Simulation summary

formula	symmetry	functional	potassium electric field gradient (Vzz) [×10²¹ V/m²]	EFG asymmetry (K)	abs(CQ) for K [MHz]	highest K NQR frequency [MHz]	copper electric field gradient (Vzz) [×10²¹ V/m²]	EFG asymmetry (Cu)
K4CuAgAs2	C2/m, no. 12	r²SCAN+rVV10	-1.19	0.39	1.73	0.889	-8.44	0.08